Calculated properties

Compound & Space group & Case & Functional & Remark & Result \\
\hline
CsKAgP & P2$_{1}$/m & - & r2SCAN+rVV10 & - & energy above hull 9 meV/atom; cohesive energy 2.53 eV/atom; density 4.21 g/cm³ \\
ordered Ba$_{0.5}$Sr$_{0.5}$SbAs & Pm & - & r2SCAN+rVV10 & - & bulk modulus 40 GPa \\
Fe(NH3)2C2O4 & C2/c & - & HSE06 & - & electronic permittivity 2.38; refractive index 1.54; birefringence 0.106; reflectance below the gap 0.046; electronic polarisability 11.6 Å³ per formula unit \\
wurtz-stannite Li$_{2}$CdGeO$_{4}$ & - & - & r²SCAN & - & shear modulus 37 GPa; Young's modulus 97 GPa \\
SrAs$_{3}$ & C2/m & (11$\bar{1}$) face, As-terminated, with As and Sr beneath & r2SCAN+rVV10 & - & tensile surface stress averaged over directions 1.1 N/m \\
Cs$_{3}$WO$_{3}$F$_{3}$ & R3 & - & BLYP & - & calculated band gap 4.3 eV \\
hexagonal TaS$_{2}$ (0001)/rhombohedral NaHF$_{2}$ (01$\bar{1}$2) & - & - & r2SCAN+rVV10 with HSE06 band edges & this method failed a lab check: a barrier's change between two metals on one substrate & electron barrier 5.62 eV; hole barrier 3.79 eV \\
Sr2GaSbO6 & R-3 & - & r2SCAN+rVV10 & - & magnetic moment 0.0 μB per atom \\
antifluorite Mg$_{2}$C & - & +2.25% biaxial (110) strain at constant perpendicular cell length & r2SCAN+D4 & - & energy relative to the unstrained cell 10.01 meV/atom; mean in-plane stress, positive in tension 5.117 GPa \\
Li$_{2}$ScInO$_{4}$ & P2/m & - & r2SCAN + spin-orbit coupling & - & valence spin splitting 0.00 meV; valence spin splitting coefficient α 0.00 eV Å; conduction spin splitting 0.00 meV; conduction spin splitting coefficient α 0.00 eV Å \\
VMoO$_{5}$ & Cm & Se incorporated on the O sublattice (next to 1 Mo), 1 out of 20 & vdW-DF3-opt2 & - & density of states within about 0.4 eV of the Fermi level 0.336 states/eV per atom \\
Pb$_{15}$TiO$_{17}$ & Pmm2 & - & r2SCAN+rVV10 and r2SCAN & - & mean longitudinal polar phonon 52 meV \\